| compound | space group | theory | cV(298 K) [J g⁻¹ K⁻¹] |
|---|---|---|---|
| AgIn₅Se₈ | P-42m, no. 111 | r2SCAN+rVV10 | 0.255 |
| Mg3P2 | P42/nmc | r2SCAN | 0.815 |
| Ca5FeSi6O18 | P-1 | r2SCAN+U | 0.714 |
| FeSeS | Pmn21 | r2SCAN | 0.387 |
| SrAg2F8 | I422 | r2SCAN | 0.513 |
| AgScSeS | Cm, no. 8 | r2SCAN | 0.357 |